Simulation summary

RbCuFeF7 in Cm
functional: r2SCAN+U
D_calc: 4.04 g/cc
energy relative to competing phases: -1 meV per atom

Sr3As2O3Te3 in #160
functional: r2SCAN+rVV10
D_calc: 5.12 g/cc
energy relative to competing phases: -5 meV per atom
cohesive energy (E_coh): 4.39 eV per atom

CsSb3Te2 in C2
functional: r2SCAN+rVV10
D_calc: 5.69 g/cc
cohesive energy (E_coh): 2.71 eV per atom

ScCrF5 in #2
functional: r2SCAN+U+rVV10
D_calc: 3.23 g/cc
energy relative to competing phases: 34 meV per atom

(H3P2O2Cl3)(HCl)2 in #1
functional: r2SCAN+D3
D_calc: 1.76 g/cc

LiBi in #123
functional: r2SCAN
D_calc: 7.48 g/cc
energy relative to competing phases: 20 meV per atom
total DOS at the Fermi energy: 0.31 per eV per atom
experiment: density = 7.43 g/cm³ (tetragonal, X-ray)

RbScCl3 in #194
functional: r2SCAN+D3
D_calc: 2.98 g/cc
energy relative to competing phases: 11 meV per atom
total DOS at the Fermi energy: 0.34 per eV per atom

YHf4TaGa4 in Pm
functional: r2SCAN
D_calc: 10.71 g/cc
energy relative to competing phases: 124 meV per atom
cohesive energy (E_coh): 5.32 eV per atom
total DOS at the Fermi energy: 0.84 per eV per atom

CrV2I6 in #12
functional: r2SCAN+U+rVV10
D_calc: 5.13 g/cc
energy relative to competing phases: 11 meV per atom

CuCr2O4 (copper chromite) in #141
functional: r2SCAN
D_calc: 5.47 g/cc
energy relative to competing phases: 4 meV per atom
cohesive energy (E_coh): 5.13 eV per atom
experiment: density = 5.4 g/cm³ (tetragonal, 298 K)

tetragonal strontium molybdate
functional: r2SCAN+U
D_calc: 4.68 g/cc
energy relative to competing phases: -266 meV per atom
experiment: density = 4.662 g/cm³ (298 K)

Cs2Nb3Sn5Br in #187
functional: r2SCAN
D_calc: 5.04 g/cc
energy relative to competing phases: 127 meV per atom
cohesive energy (E_coh): 3.91 eV per atom
total DOS at the Fermi energy: 0.44 per eV per atom

LiCo2As2 in #139
functional: r2SCAN
D_calc: 6.16 g/cc
energy relative to competing phases: 69 meV per atom
cohesive energy (E_coh): 3.64 eV per atom
total DOS at the Fermi energy: 0.44 per eV per atom

NaAlO2 (sodium aluminate) in #122
functional: r2SCAN
D_calc: 2.81 g/cc
energy relative to competing phases: 12 meV per atom
cohesive energy (E_coh): 5.39 eV per atom
experiment: NaAlO2 (β, Pna21): density = 2.74 g/cm³

La4C in P3m1
functional: r2SCAN
D_calc: 5.94 g/cc
cohesive energy (E_coh): 4.77 eV per atom
total DOS at the Fermi energy: 1.05 per eV per atom

Zn3MoN4 in I-42m
functional: r2SCAN+rVV10
D_calc: 6.05 g/cc
energy relative to competing phases: 13 meV per atom
cohesive energy (E_coh): 4.16 eV per atom

AlSiSe in #166
functional: r2SCAN+rVV10
D_calc: 3.17 g/cc
cohesive energy (E_coh): 4.32 eV per atom

LiRuF4 in #14
functional: r2SCAN
D_calc: 4.57 g/cc
energy relative to competing phases: 34 meV per atom
cohesive energy (E_coh): 4.21 eV per atom

Ta4BeB in #125
functional: r2SCAN
D_calc: 14.59 g/cc
cohesive energy (E_coh): 7.37 eV per atom
total DOS at the Fermi energy: 0.43 per eV per atom

dolomite-type barium titanium borate in #148
functional: r2SCAN
D_calc: 4.18 g/cc
energy relative to competing phases: -8 meV per atom
cohesive energy (E_coh): 6.67 eV per atom

VCl2F in Fddd
functional: r2SCAN
D_calc: 2.67 g/cc
cohesive energy (E_coh): 4.19 eV per atom

Sr2NiTeO6 in #225
functional: r2SCAN
D_calc: 6.15 g/cc
energy relative to competing phases: 9 meV per atom
cohesive energy (E_coh): 4.88 eV per atom
experiment: Sr2NiTeO6 (monoclinic distorted perovskite, C2/m): density = 6.15 g/cm³ (X-ray density, X-ray diffraction)

BaV(PO4)2 in #12
functional: r2SCAN+U
D_calc: 3.86 g/cc
energy relative to competing phases: -43 meV per atom

K4HgP2 in #166
functional: r2SCAN+rVV10
D_calc: 2.84 g/cc
cohesive energy (E_coh): 2.13 eV per atom